{"compound": "TlTi2O2", "space_group": "I4/mmm", "method": "r2SCAN", "total magnetic moment [μB/formula unit]": 0.00}